First-principles data

Calculations on Zr2FeIr (Fm-3m) with DFT (r2SCAN) yield a μ_Zr of -0.28 μ_B, a μ_Fe of 1.98 μ_B and a μ_Ir of 0.20 μ_B.

With DFT (r2SCAN), we obtain for Fe2Ga (Pnma, #62) a μ_Ga of -0.10 μ_B.

Calculations on Cu2Mn3Cr(PO4)6 (P1, #1) with r²SCAN+U yield a μ_Cr of 2.36 μ_B.

Calculations on CeCo2Si2 (I4/mmm) with DFT (r2SCAN) yield a μ_Ce of -0.69 μ_B and a μ_Co of 0.73 μ_B.

With r²SCAN+U, we obtain for TlPu2I6 (P-31m, #162) a μ_Pu of 5.31 μ_B and a μ_I of -0.04 μ_B.

With r²SCAN+rVV10, we obtain for Rb3NpPu2S6 (C2/m, #12) a μ_Np of 3.62 μ_B and a μ_Pu of 4.77 μ_B.

With DFT (r2SCAN), we obtain for SrMn2PN2 (P21) a μ_P of -0.06 μ_B.

With DFT (r2SCAN), we obtain for CoRh6Pt2 (C2/m, #12) a μ_Co of 2.31 μ_B and a μ_Pt of 0.15 μ_B.

With r²SCAN+rVV10, we obtain for Cu(ClO4)2·8H2O (P21/c, #14) a μ_Cu of 0.75 μ_B.

With DFT (r2SCAN), we obtain for CoPt6Zn (P4/mmm, #123) a μ_Co of 2.32 μ_B.

With DFT (r2SCAN), we obtain for CsOsTaO6 (Imma) a μ_Os of 0.85 μ_B.

Calculations on K3WF7 (Cm, #8) with r²SCAN+U yield a μ_W of 1.00 μ_B.

Calculations on Y3Fe2Co7 (R-3m, #166) with DFT (r2SCAN) yield a μ_Fe of 2.87 μ_B.

Calculations on V5CrRu4 (P4/mmm, #123) with DFT (r2SCAN) yield a μ_Cr of -1.32 μ_B.

Calculations on MoMnAs2 (Pmn21) with DFT (r2SCAN) yield a μ_Mo of -0.11 μ_B and a μ_Mn of 3.38 μ_B.

With DFT (r2SCAN), we obtain for AcNpPO2 (Cmcm, #63) a μ_Np of 2.41 μ_B, a μ_P of -0.08 μ_B and a μ_O of -0.06 μ_B.